According to DFT (r2SCAN), pyrite-type GeN2 (space group Pa-3, no. 205) has a unit-cell volume (12 atoms) of 102.4 Å³ and a volume per atom of 8.530 Å³.